First-principles data

YRbS<sub>2</sub> (P-3m1) / MS2 / unit cell volume 110.4 Å³ / number of formula units Z 1
PuPtCa<sub>2</sub>O<sub>6</sub> (C2/m) / r2SCAN / volume of the unit cell 281.6 Å³ / number of formula units Z 2 / volume per atom 14.08 Å³
ordered Hf<sub>0.25</sub>Zr<sub>0.75</sub>Se<sub>2</sub> (R-3m) / rev-vdW-DF2 / volume of the conventional unit cell (hexagonal axes) 932.7 Å³ / number of atoms in the cell 36 / volume per atom 25.91 Å³
Al<sub>2</sub>SbAs (Ima2) / PBEsol / cell volume 832.8 Å³ / number of formula units Z 8
β-V<sub>2</sub>H (C2/m) / r2SCAN / unit-cell volume 57.30 Å³ / number of atoms in the cell 6 / volume per atom 9.550 Å³
Zr<sub>3</sub>Hf<sub>2</sub>C<sub>2</sub>N<sub>3</sub> (I4/mmm) / PET-OMat-S (machine-learned potential) / unit cell volume (Z = 2) 246.1 Å³
Nb<sub>6</sub>EuK<sub>2</sub>Cl<sub>18</sub> (R-3) / r2SCAN / unit-cell volume (hexagonal axes, 81 atoms) 1983 Å³
CsRbAgAs (P21/m) / HSE06 / volume of the unit cell (Z = 2) 286.2 Å³ / volume per atom 35.78 Å³
HoI<sub>2</sub>Cl (C2/m) / r²SCAN+rVV10 / volume of the unit cell (Z = 4) 628.6 Å³
BiAgOBr<sub>2</sub> (P2<sub>1</sub>/m) / r²SCAN+rVV10 / volume of the unit cell 217.9 Å³ / number of atoms in the cell 10
B1 ZrN / r²SCAN+rVV10 / unit cell volume 96.08 Å³ / number of formula units Z 4
ordered Zr<sub>0.25</sub>Ti<sub>0.75</sub>O<sub>2</sub> (P-4m2) / PET-MAD-S 1.6+D3(BJ) (machine-learned potential) / unit-cell volume 144.0 Å³ / number of atoms in the cell 12